Calculated properties

Compound  Space group  Theory  Remark  ΔHf [eV/atom]  expt.
chalcopyrite SnMgP₂  -  r2SCAN  -  -0.4  -
Bi₂AuAgCa₂  Pm  r2SCAN+rVV10  -  -0.7  -
Sc₄YN₄  I4/m  PBEsol  -  -1.8  -
titanium(IV) oxide  P2₁/c  HSE06  -  -3.2  TiO2 (rutile, P42/mnm): formation enthalpy -945 kJ/mol (298 K)
Ba₃SiS₅  I4/mcm  r2SCAN+rVV10  -  -2.0  -
La2TiIr3Si4  P-4m2  r2SCAN  -  -1.0  -
Fe3Rh12Al  P4/mmm  r2SCAN  -  -0.2  -
Sc2TaN3  P63/mmc  r2SCAN  -  -2.0  -
Al₂Ir₂Fe₂CrTi  P4̄m2  mBEEF  not the ground state; doubtful: it includes the strain energy of another functional's geometry  -0.6  -
RbTl2ErBr6  R3  r2SCAN+rVV10  -  -1.6  -
brownmillerite barium indium oxide  -  r2SCAN  -  -2.3  -
C₆H₁₀CdCl₄N₂  P2₁/c  r2SCAN+rVV10  -  -0.5  -